DFT results

* Pnma PdGe (011) with a Fm3̄m Al (111) overlayer: r²SCAN+rVV10 work of separation per unit area 1.80 J/m^2, shortest interfacial contact distance 2.45 angstrom, contact potential difference -0.564 eV
* NbO(AsO4) (space group P4/n), holes: HSE06 + SOC maximum power factor divided by relaxation time at 300 K 27 ×10¹⁰ W/(m K² s), maximum power factor divided by relaxation time at 600 K 45 ×10¹⁰ W/(m K² s), maximum power factor divided by relaxation time at 900 K 53 ×10¹⁰ W/(m K² s)
* monoclinic La₆GeAs₂Te₃ (space group C2/m, no. 12): r²SCAN+rVV10 second-order elastic constant C44 65.9 GPa, second-order elastic constant C55 30.5 GPa, second-order elastic constant C66 25.3 GPa, second-order elastic constant C15 19.3 GPa, second-order elastic constant C25 -10.5 GPa, second-order elastic constant C35 -8.2 GPa
* c-boron monoarsenide, gap: G0W0, wavelength: 193, period: 100, width: 30, height: 150: r²SCAN+U+rVV10 with the gap of G0W0@r²SCAN, with independent particles n (film, λ = 193 nm) 4.61, 193 nm k value of the film 2.04
* PbZrO3 (space group Pnma), electrons: HSE06 + SOC 300 K Seebeck coefficient when doped to 1e+18 carriers per cubic centimeter -388 uV/K, 300 K Seebeck coefficient when doped to 1e+19 carriers per cubic centimeter -200 uV/K, 300 K Seebeck coefficient when doped to 1e+20 carriers per cubic centimeter -70 uV/K, 300 K Seebeck coefficient when doped to 1e+21 carriers per cubic centimeter -34 uV/K
* 4H SiC (101̄0) with a P6̄m2 NbN (101̄0) overlayer: r²SCAN+rVV10 (remark: this method failed a lab check: work of separation) work of separation per unit area 1.79 J/m^2
* monoclinic C₈H₂₀AsLiO₄ (space group C2/c, no. 15), P = 9 GPa: SevenNet-l3i5+D3(BJ) (machine-learned potential) (remark: doubtful: it relaxed to a cell whose proportions differ from the given one's by over 8%) lowest zone-center optical phonon frequency (negative if imaginary) 27.11 cm-1
* Ag2MgGeO4 (space group I-4), Nd on Ag's site, site 2c at 0 0.5 0.25, in equilibrium with the phases into which the crystal would decompose: r²SCAN with HSE06 band edges (remark: further charges may be stable) energy of defect formation with the Fermi level at the gap centre 1.28 eV
* monoclinic Sc₄SiSb (space group C2/c, no. 15): r2SCAN number of electrons in occupied 3d states per Sc atom 1.9, Sc 3d-band center vs. E_F (occupied states) -1.50 eV, number of electrons in occupied 3p states per Si atom 3.2, Si 3p-band center vs. E_F (occupied states) -2.93 eV, number of electrons in occupied 5s states per Sb atom 1.6, Sb 5s-band center vs. E_F (occupied states) -10.10 eV
* rhombohedral CaB₂S₄ (space group R3̄, no. 148): r2SCAN second-order elastic constant C15 1.1 GPa
* orthorhombic La₂ScRh₄Si₃ (space group C222, no. 21): PBEsol DOS near E_F (about ±0.4 eV) 0.594 states/eV per atom
* rhombohedral Zr₃Al₄C₆ (space group R3̄m, no. 166): HSE06 + SOC intrinsic Seebeck coefficient along the a axis at 300 K -1 uV/K, intrinsic Seebeck coefficient along the a axis at 600 K -1 uV/K, intrinsic Seebeck coefficient along the a axis at 900 K -1 uV/K, S_c (undoped, 600 K) -12 uV/K
* cubic Ba₃Ir₄Sn₄ (space group I4̄3m, no. 217): r2SCAN density of states at the Fermi level with spin-orbit coupling 0.62 per eV per atom
* Immm LiC (101) with a P6̄m2 TaN (101̄0) overlayer: r²SCAN+rVV10 shortest interfacial contact distance 2.37 angstrom, interface dipole Δ 0.05 eV
* rhombohedral CaZnBr₂ (space group R3̄m, no. 166): PET-OMat-S (machine-learned potential) shear modulus (VRH average) 2.47 GPa, VRH-averaged elastic modulus E 6.27 GPa, elastic tensor component C11 20.44 GPa, elastic tensor component C12 4.41 GPa, elastic tensor component C13 1.05 GPa, elastic tensor component C33 3.05 GPa
* triclinic BaGa₂SiS₆ (space group P1, no. 1), calculated at 600 K: r2SCAN median free path ℓ of the phonons that carry heat 8.1 nm, median group velocity v_g of the heat carriers 2.1 km s⁻¹, median τ_ph (heat carriers) 3.4 ps
* hexagonal Mo₂GaC (space group P6̄m2, no. 187): PBEsol B_0 231 GPa
* orthorhombic PrIrGe (space group Pnma, no. 62): r2SCAN second-order elastic constant C11 209 GPa, second-order elastic constant C12 77.3 GPa, second-order elastic constant C13 120 GPa, second-order elastic constant C22 183 GPa, second-order elastic constant C23 83.1 GPa, second-order elastic constant C33 133 GPa
* orthorhombic Sr₃LaMn₂O₈ (space group Amm2, no. 38): r²SCAN+U second-order elastic constant C44 73.9 GPa, second-order elastic constant C55 73.0 GPa, second-order elastic constant C66 80.6 GPa
* monoclinic Nb₃CTe₃ (space group P2₁/m, no. 11): r2SCAN imaginary part of the interband dielectric function at 0.5 eV 45, imaginary part of the interband dielectric function at 0.75 eV 42, imaginary part of the interband dielectric function at 1 eV 29, imaginary part of the interband dielectric function at 1.25 eV 23, imaginary part of the interband dielectric function at 1.5 eV 20, imaginary part of the interband dielectric function at 2 eV 16
* tetragonal Ca₃BiBrCl₂ (space group P4/mmm, no. 123): rVV10 lowest zone-center optical phonon frequency (negative if imaginary) -30.93 cm-1
* orthorhombic ZrSnSe₃ (space group Pnma, no. 62): r²SCAN+rVV10 energy separation ΔE to the next valence band 0.00 eV
* La3BeAlS7 (space group P63), Mg on La's site, in the growth that favours it most: r²SCAN with HSE06 band edges energy of defect formation with the Fermi level at the gap centre 0.96 eV
* monoclinic ordered Cs₀.₅Na₀.₅VSi₂O₆ (space group C2/m, no. 12): r²SCAN+U, for its lowest face surface energy 0.27 J/m^2, E_vac − E_VBM for this surface 1.53 eV
* Fd3̄m Ge (100) with an Im3̄m V (100) overlayer: r²SCAN+rVV10 (remark: this method failed a lab check: work of separation) work of separation per unit area 3.48 J/m^2
* K3InBi2 (space group Ibam): r²SCAN+rVV10 main component V_zz of the EFG tensor at In 1.89 ×10²¹ V/m², In quadrupolar asymmetry parameter η_Q 0.19, absolute value of the nuclear quadrupole coupling constant of indium 35.3 MHz, highest zero-field quadrupole resonance frequency of the In nuclei 5.87 MHz, main component V_zz of the EFG tensor at Bi -58.8 ×10²¹ V/m², Bi quadrupolar asymmetry parameter η_Q 0.09
* rhombohedral Ti₅CO₂N₂ (space group R3̄m, no. 166): r2SCAN V/N 9.8 Å³/atom
* monoclinic BaCrSe₂F (space group P2₁/m, no. 11): r2SCAN shear modulus G 28.1 GPa, E 72.1 GPa, Poisson's ratio 0.28, D_calc 5.28 g/cm³, bulk modulus 53.7 GPa, elastic anisotropy (universal index) 0.43
* orthorhombic AgAl₄Te₇ (space group Pmn2₁, no. 31): r²SCAN+rVV10 mean Bader charge on silver atoms 0.15 e, mean Bader charge on aluminum atoms 1.97 e, mean Bader charge on tellurium atoms -1.15 e
* NaZnCdAlSe3S (space group P1): r²SCAN+D4 average ε_∞ 5.165, polarization-averaged long-wavelength refractive index 2.273
* orthorhombic BaAl₂O₄ (barium aluminum oxide) (space group P2₁2₁2₁, no. 19), (101) slab, terminated by Ba₄O₄ over O, from the bulk band edges: r2SCAN CBM depth below vacuum 0.37 eV
* monoclinic MgV₂O₆ (magnesium metavanadate) (space group C2/m, no. 12), calculated at 300 K: r2SCAN phonon frequency below which 50% of the heat is carried 112 cm-1, phonon frequency below which 90% of the heat is carried 627 cm-1